Calculated properties

| Crystal | Space group | Functional | Phonon free energy F_ph(50 K) [meV atom⁻¹] | Phonon free energy F_ph(100 K) [meV atom⁻¹] | Phonon free energy F_ph(200 K) [meV atom⁻¹] | Phonon free energy F_ph(298 K) [meV atom⁻¹] | Phonon free energy F_ph(600 K) [meV atom⁻¹] | Phonon free energy F_ph(1000 K) [meV atom⁻¹] |
|---|---|---|---|---|---|---|---|---|
| Sr3Ga3TaSi2O14 (STGS) | P321 | r2SCAN | 73 | 72 | 62 | 45 | -42 | -210 |
| MgCrF6 | R-3 | r²SCAN+U | 60 | 59 | 49 | 32 | -59 | -236 |
| ordered CuIn0.5Al0.5Se1.5S0.5 | P1 | r2SCAN | 32 | 27 | 6 | -25 | -163 | -405 |
| AgBiOTe | P4/nmm | r2SCAN | 24 | 17 | -11 | -50 | -212 | -486 |